Compound & Symmetry & System & Method & Remark & Result \\
\hline
TaIr$_{2}$Cu & I4/mmm & -1.6% biaxial strain in the (001) plane & DFT-r2SCAN & - & lowest Γ-point phonon frequency excluding acoustic modes (imaginary reported as negative) 133.8 cm^-1 \\
SrY$_{2}$Ga$_{2}$ & P4/mbm & - & DFT-r2SCAN & - & maximum sphere-projected spin moment 0.15 μB \\
Nb$_{2}$CrB$_{6}$ & P6/mmm & on the lattice of V2CrB6 & MS-PBEl & - & calculated bandgap 0.0 eV \\
LuScSe$_{2}$ & R-3m & - & DFT-r2SCAN & - & bulk resistivity × MFP, basal plane 10.26 10⁻¹⁶ Ω m²; ρλ product along [001] 11.66 10⁻¹⁶ Ω m² \\
Cs$_{2}$HgB$_{9}$Se$_{9}$ & P-1 & - & DFT-r2SCAN & - & hole mass 3° off [011] 1.2 m_e; hole mass 16° off [01−1] 7.7 m_e; hole eff. mass (15° from bc-plane normal) 29 m_e \\
BaMg$_{3}$TiN$_{4}$ & Cm & n-type carriers & r2SCAN + spin-orbit coupling & - & Seebeck coefficient α for a doping density of 1e+18/cm³ at 600 K -746 μV K⁻¹; Seebeck coefficient α for a doping density of 1e+19/cm³ at 600 K -548 μV K⁻¹; Seebeck coefficient α for a doping density of 1e+20/cm³ at 600 K -350 μV K⁻¹; Seebeck coefficient α for a doping density of 1e+21/cm³ at 600 K -160 μV K⁻¹ \\
1T-SnS$_{2}$ & - & - & DFT-HSE06 & or more & minimum same-k energy spacing from the lowest conduction band to the next near the conduction band minimum in HSE06 3 eV \\
YAgAu$_{2}$ & Pmmn & - & DFT-r2SCAN & - & real part of the dielectric function at 633 nm -12; imaginary part of the dielectric constant at a wavelength of 633 nm 12 \\
Sc5Zn4In & P4/mmm & - & DFT-r2SCAN & - & average Bader volume per Sc atom 12.6 Å3; average Bader volume per Zn atom 24.6 Å3; average Bader volume per In atom 31.0 Å3 \\
Cs2LiSbCl6 & Fm-3m & - & DFT-r2SCAN & - & theoretical density 3.46 g cm⁻³; signed distance to the hull of all other phases (positive above) 7 meV per atom; atomization energy per atom 3.12 eV per atom \\
Sn(BF$_{4}$)$_{2}$ & C2/m & - & r2SCAN+rVV10 & - & electron effective mass m* 1.30 m_e \\
RbCeP2S6 & P21/c & - & r2SCAN+rVV10 & - & μ_Ce 0.99 μB \\